First-principles data

crystal, symmetry, functional, remark, onset of direct absorption at 1 per μm [eV], theoretical onset above band gap [eV], onset of direct absorption at 10 per μm [eV], direct absorption at 589 nm [per μm], efficiency of an ideal solar cell 0.5 μm thick by direct absorption [%]
NH4VO2(HPO4), "Pca21, No. 29", r2SCAN+rVV10 shifted to the HSE06 gap, -, 3.97, 0.02, 4.30, 0.00, 0.0
CsCuAlF6, Pnma, r2SCAN shifted to the HSE06 gap, -, 4.67, 0.09, 6.23, 0.00, 0.0
Mg7Si8O22F2, Pnnm, r2SCAN shifted to the HSE06 gap, -, 7.48, 0.57, 8.61, 0.00, 0.0
Mg(IO3)2·4H2O, "P21/c, No. 14", r2SCAN+rVV10 shifted to the HSE06 gap, -, 5.77, 0.07, 5.84, 0.00, 0.0
CsRbSnCl6, P312, r2SCAN+rVV10 shifted to the HSE06 gap, -, 4.60, 0.23, 4.96, 0.00, 0.0
SrAsS3, "P21/c, No. 14", r2SCAN+rVV10 shifted to the HSE06 gap, -, 3.36, 0.17, 3.50, 0.00, 1.9
C8H20BNaO4, P21212, r2SCAN+rVV10 shifted to the HSE06 gap, -, 6.79, 0.41, 8.30, 0.00, 0.0
Na9ScMo6O24, "R-3, No. 148", r2SCAN shifted to the HSE06 gap, -, 5.74, 0.02, 5.83, 0.00, 0.0
Ge3(PO4)F3, "R3, No. 146", r2SCAN shifted to the HSE06 gap, -, 5.72, 0.14, 5.77, 0.00, 0.0
C7H10N2O2, "P-1, No. 2", r2SCAN+rVV10 shifted to the HSE06 gap, -, 5.95, 0.10, 6.01, 0.00, 0.0
LiZnAcF6, P312, r2SCAN shifted to the HSE06 gap, -, 8.92, 1.18, 9.44, 0.00, 0.0
MgTe, "R3m, No. 160", r2SCAN+rVV10 shifted to the HSE06 gap, -, 3.38, 0.03, 4.29, 0.00, 1.7
C19H15F3N2, P-1, r2SCAN+rVV10 shifted to the HSE06 gap, -, 3.59, 0.05, 3.66, 0.00, 0.9
LaHSe, P63/mmc, r2SCAN shifted to the HSE06 gap, -, 3.40, 0.48, 3.73, 0.00, 1.7
C3H7BaN3O3S3, P21/c, r2SCAN+rVV10 shifted to the HSE06 gap, -, 3.66, 0.07, 3.76, 0.00, 0.7
KCeCl5, "C2/c, No. 15", r2SCAN+rVV10 shifted to the HSE06 gap, -, 2.96, 0.07, 3.22, 0.00, 5.0
K2PbHgF6, P4mm, r2SCAN shifted to the HSE06 gap, -, 4.38, 1.35, 4.47, 0.00, 0.0
RaCoIO6, "P312, No. 149", r2SCAN shifted to the HSE06 gap, -, 4.32, 0.35, 4.52, 0.00, 0.0
RbHIF7, "P-1, No. 2", r2SCAN shifted to the HSE06 gap, -, 6.50, 0.03, 6.53, 0.00, 0.0
RbPb2LaBr8, "P2/m, No. 10", r2SCAN shifted to the HSE06 gap+SOC, -, 3.55, 0.30, 3.78, 0.00, 1.1
RbNiScF6, "Imma, No. 74", r2SCAN+U shifted to the HSE06 gap, -, 6.60, 0.49, 8.67, 0.00, 0.0
Sr2CaTi3O9, Pm, r2SCAN shifted to the HSE06 gap, -, 4.03, 0.33, 4.31, 0.00, 0.1
CsCaSmCl6, "P-31c, No. 163", r2SCAN+rVV10 shifted to the HSE06 gap, 4f levels left out, 6.83, 0.03, 6.90, 0.00, 0.0
NaMoO2(PO4), "P21/c, No. 14", r2SCAN shifted to the HSE06 gap, -, 4.30, 0.14, 4.66, 0.00, 0.0
Tl(NO3)2, "P1, No. 1", r2SCAN shifted to the HSE06 gap, -, 4.03, 0.38, 4.58, 0.00, 0.0
RaCoO2Cl, Cmcm, r2SCAN+U shifted to the HSE06 gap, -, 3.71, 0.00, 4.91, 0.00, 0.5
CsMoP2O7, "P21/c, No. 14", r2SCAN+U shifted to the HSE06 gap, -, 4.19, 0.08, 6.12, 0.00, 0.0
KCuO2, "Cmcm, No. 63", r2SCAN shifted to the HSE06 gap, -, 3.54, 0.56, 4.33, 0.00, 0.9
C22H22Cl2S2, "P-1, No. 2", r2SCAN+rVV10 shifted to the HSE06 gap, -, 3.40, 0.16, 3.42, 0.00, 1.4
Zn2CoWO6, R3, r2SCAN+U shifted to the HSE06 gap, -, 3.48, 0.15, 3.79, 0.00, 1.5
K3CeCl6, R-3, r2SCAN+U shifted to the HSE06 gap, -, 6.38, 1.55, 7.97, 0.00, 0.0
KTl(HF2)2, "I422, No. 97", r2SCAN shifted to the HSE06 gap+SOC, -, 5.81, 0.36, 5.99, 0.00, 0.0